Simulation summary

Q: What does r²SCAN+rVV10 give for AuInTe2 [P-4m2]?
A: The unit cell volume is 131.1 Å³ and the number of atoms in the cell is 4.

Q: What does DFT-r2SCAN give for TlH2Cl3 [C2/c]?
A: The unit cell volume is 548.6 Å³, the number of formula units Z is 4 and the volume per atom is 22.86 Å³.

Task: estimate the DFT-r2SCAN result for Au5Cr [P-3m1].
Answer: unit cell volume 206.9 Å³, number of formula units Z 2 and volume per atom 17.24 Å³

Task: estimate the DFT-HSE06 result for PdNi2V4 [Cmmm].
Answer: cell volume (14 atoms) 176.3 Å³

Task: estimate the DFT-PBEsol result for NaSi [Fm-3m].
Answer: cell volume V 193.8 Å³ and number of atoms in the cell 8

Q: What does DFT-PBEsol give for AuRbCs3Br3 [Amm2]?
A: The unit cell volume is 717.0 Å³ and the number of formula units Z is 2.

Task: estimate the DFT-r2SCAN result for InY2B2 [P-6m2].
Answer: cell volume V 90.20 Å³ and number of formula units Z 1

Task: estimate the DFT-PBEsol result for ZnAg2Cd3 [Cmmm].
Answer: volume of the unit cell 429.3 Å³ and number of formula units Z 4